Simulation summary

Q: What does r2SCAN+SOC give for electrons in BaGeOF4 (space group Pbcm)?
A: The Seebeck coefficient S at T = 300 K and doping concentration 1e+18 cm⁻³ is -423 μV/K, the Seebeck coefficient S at T = 300 K and doping concentration 1e+19 cm⁻³ is -231 μV/K and the Seebeck coefficient S at T = 300 K and doping concentration 1e+20 cm⁻³ is -79 μV/K.

Q: What does DFT-r2SCAN give for Ta3WCr8 (space group P3m1)?
A: The average volume of tantalum atoms by Bader partitioning is 14.9 Å3, the average volume of tungsten atoms by Bader partitioning is 18.2 Å3 and the average volume of chromium atoms by Bader partitioning is 12.3 Å3.

Q: What does DFT-r2SCAN give for Pd4PtAu4 (space group I4/mmm) (remark: metallic, and in good metals electrons carry most of the heat)?
A: The ratio of bulk to shear moduli (K/G) is 3.86, the speed of longitudinal sound waves is 3.87 km/s, the shear sound velocity is 1.70 km/s, the average acoustic velocity is 1.92 km/s, the Debye temp. is 226 K and the κ_ph,min is 0.63 W/m-K.

Task: estimate the r2SCAN+rVV10 result for CuAu-ordered In0.5Al0.5As (space group P-4m2).
Answer: atomic volume 25.2 Å3/atom

Task: estimate the DFT-r2SCAN result for K2CdP2O7 (space group C2/c).
Answer: vib. free energy (50 K) 79 meV per atom, vib. free energy (100 K) 76 meV per atom, vib. free energy (200 K) 65 meV per atom, vib. free energy (298 K) 46 meV per atom, vib. free energy (600 K) -46 meV per atom and vib. free energy (1000 K) -220 meV per atom

Task: estimate the DFT-r2SCAN result for Ba2GaTaO6 (space group R-3m).
Answer: shear modulus μ 69.6 GPa, Young's modulus 179 GPa, Poisson ratio (ν) 0.29, D_calc 7.47 g/cm³, bulk modulus B 140 GPa and universal anisotropic index 0.34

Task: estimate the r2SCAN with HSE06 band edges result for a Zr-site vacancy in PZT 50/50 (space group R3m).
Answer: (+1/+2) double donor level above the valence band 0.16 eV, (+1/+2) double donor level below the conduction band 3.72 eV, (0/+1) donor level above the valence band 0.80 eV, (0/+1) donor level below the conduction band 3.09 eV, (−4/0) transition level above the valence band 0.84 eV and (−4/0) transition level below the conduction band 3.04 eV

Q: What does r2SCAN+rVV10 with HSE06 band edges give for P21/m Bi2In4S9(001) on F-43m AlAs(110)?
A: The band offset VBM(Bi2In4S9) − VBM(AlAs) is -0.741 eV and the band offset CBM(Bi2In4S9) − CBM(AlAs) is -0.416 eV.

Q: What does DFT-r2SCAN give for LaRhAuGa2 (space group P4/nmm)?
A: The interband imaginary permittivity ε″ at 0.5 eV is 88, the interband imaginary permittivity ε″ at 0.75 eV is 55, the interband imaginary permittivity ε″ at 1 eV is 28, the interband imaginary permittivity ε″ at 1.25 eV is 24, the interband imaginary permittivity ε″ at 1.5 eV is 18 and the interband imaginary permittivity ε″ at 2 eV is 15.

Task: estimate the DFT-r2SCAN result for Ta3B3N (space group Cmcm).
Answer: D_calc 13.81 g/cm³, energy above the lowest-energy combination of other phases 123 meV per atom, cohesive energy (E_coh) 7.65 eV per atom and density of states at the Fermi level 0.21 per eV per atom

Task: estimate the r2SCAN+DMFT at 600 K with J = 1.15 eV and a fixed double counting result for MAB phase manganese aluminum boride (space group Cmmm) (j: 1.15, double counting: fixed, bands: r2scan, kelvin: 600).
Answer: magnetic-ion character at the poorer band edge in DMFT, set to 0 if gapless or if a wide band determines the gap 0.00 %

Q: What does r2SCAN+SOC give for Li15(NH)7(NH2) (space group Pc)?
A: The valence-band spin splitting is 0.00 meV and the spin splitting of the conduction band is 0.00 meV.

Task: estimate the DFT-r2SCAN result for Y2Rh2Zn (space group C2/c).
Answer: ε′(633 nm) 2.7 and imaginary permittivity ε″ at 633 nm 20

Task: estimate the r2SCAN with HSE06 band edges result for N on O's site in Ca4LaO(BO3)3 (space group Cm) (site 4b at 0.32 0.27 0.95).
Answer: zero-phonon line for electron capture in charge state 0 3.54 eV, lattice reorganization energy λ (e⁻ capture, initial q = 0) 1.33 eV, mean phonon energy E_ph for capture of an electron by the 0 charge state 76 meV, lower limit of the Huang-Rhys parameter for electron capture at q = 0 17.4, classical ΔE_b for nonradiative electron capture at charge 0 0.92 eV and photoluminescence peak energy for radiative recombination of a conduction-band electron with the defect in charge state 0 2.21 eV

Q: What does DFT-r2SCAN give for Ta2Fe3Al (space group P63/mmc)?
A: The width of the hyperbolic region is 0.00 eV and the mean imaginary dielectric constant ε₂ due to interband transitions at wavelengths of 800 to 2500 nm is 54.

Q: What does DFT-r2SCAN give for the (31-1) facet of Fe3Pd4 (space group C2/m) (Fe3Pd4 termination above Fe3Pd4)?
A: The WF is 4.68 eV.